Calculated properties

At the r²SCAN level, BaMgZn2Al [I-4m2] shows a net spin moment of 0.09 μB per atom.
According to r²SCAN, Nb6FeRh [Pm-3] has a net spin moment of 0.00 μB per atom.
According to r²SCAN, Li4Mn3VS8 [R-3m] has a net spin moment of 0.88 μB per atom.
At the r²SCAN level, La3ScGe3 [Cc] (remark: the magnetic order is undecided) shows a net spin moment of 0.04 μB per atom.
At the r2SCAN+rVV10 level, Nb3VTe8 [R-3m] shows a net spin moment of 0.00 μB per atom.
At the r2SCAN+U level, Tl2Ba3SrCu2HgO10 [I4mm] shows a net spin moment of 0.00 μB per atom.
At the r²SCAN level, CoPdIn2 [P4/mmm] shows a net spin moment of 0.32 μB per atom.
According to r²SCAN, a freestanding sheet of CuCl2 (in-plane uniaxial ε = +2.4%, ⊥ shortest lattice translation) (remark: doubtful) has a net spin moment of 0.33 μB per atom.
According to r2SCAN+U, SrCe3Ti4O12 [Pm] has a net spin moment of 0.30 μB per atom.
According to r2SCAN+U, Ac2CoFeO6 [P4/mmm] has a net spin moment of 0.00 μB per atom.
According to r²SCAN, Zr6Rh7Al16 [Fm-3m] (remark: the magnetic order is undecided) has a net spin moment of 0.08 μB per atom.
According to r²SCAN, Pt3AgO [P2/m] (remark: the magnetic order is undecided) has a net spin moment of 0.09 μB per atom.
According to r²SCAN, TaNiRuZn [F-43m] has a net spin moment of 0.11 μB per atom.
At the r2SCAN+U level, PuVF6 [P-1] shows a net spin moment of 0.88 μB per atom.
According to r2SCANh, Zn2Sn2AsP3 [C2] has a net spin moment of 0.00 μB per atom.
According to r²SCAN, MnCu5Au4 [C2/m] has a net spin moment of 0.00 μB per atom.
According to WC, Hf4WMn5 [P4/mmm] has a net spin moment of 0.18 μB per atom.
According to r²SCAN, VPd4Zn [P4/mmm] has a net spin moment of 0.00 μB per atom.
According to vdW-DF3-opt2, perovskite SmCrO3 (remark: in its own antiferromagnetic order; 4f moments left out) has a net spin moment of 0.00 μB per atom.
At the HSE level, CaVSiO5 [P21/c] shows a net spin moment of 0.00 μB per atom.
According to r2SCAN+rVV10, Ag2InTe3 [Cc] has a net spin moment of 0.00 μB per atom.
At the r2SCAN+U+rVV10 level, MnNpBr6 [R-3] shows a net spin moment of 1.00 μB per atom.
At the r²SCAN level, CoNi2 [Cmcm] shows a net spin moment of 1.12 μB per atom.
According to MS0, the (0001) surface of Ru3Co [P63/mmc] (4.2 Å film) has a net spin moment of 0.32 μB per atom.
At the r²SCAN level, ZrRhGe2 [Pbam] shows a net spin moment of 0.00 μB per atom.
According to r²SCAN, Gd2Pd6In [P-3m1] (-0.75% [0001] uniaxial strain) has a net spin moment of 1.60 μB per atom.
At the GGA-PBEsol level, MoGeO4 [I41md] shows a net spin moment of 0.27 μB per atom.
According to HSE, Nb4Co5Ir3 [P2/m] has a net spin moment of 0.89 μB per atom.
At the r²SCAN level, Ni7Pd [Fm-3m] shows a net spin moment of 0.70 μB per atom.
According to r²SCAN, ScAlSi [Cmcm] has a net spin moment of 0.00 μB per atom.
At the GGA-PBEsol level, Nd3BaN [Pm-3m] shows a net spin moment of 2.32 μB per atom.
According to r2SCAN+rVV10, TlGd4Al3Ta2O16 [Pc] (remark: the magnetic order is undecided) has a net spin moment of 0.27 μB per atom.